DFT results

Cr5NiS8 in P-1 was studied in DFT-r2SCAN (remark: not the ground state), where its total spin moment per formula unit equals 16.85 μB.